Calculated properties

| Crystal | Space group | Functional | Remark | Magnetic moment [μB/formula unit] |
|---|---|---|---|---|
| cubic CoNi2Si | Fm-3m, No. 225 | DFT (LDA) | another spin order may be lower | 1.08 |
| cubic perovskite lanthanum orthoferrite | - | DFT-PBE | another spin order may be lower | 3.16 |
| Ca2RuAuO6 | R3 | DFT-r2SCAN | another spin order may be lower | 1.0 |
| Cu3Au-type Pt3Ti | - | DFT-r2SCAN | - | 0.00 |